Computed values

Crystal & Space group & Theory & Result \\
\hline
Ba2YReO6 & Fm-3m & r2SCAN & volume of the unit cell 589.2 Å³; number of atoms in the cell 40; volume per atom 14.73 Å³ \\
TbCo4Au & F-43m & PET-OMat-S (machine-learned potential) & conventional cell volume 345.7 Å³; number of formula units Z 4 \\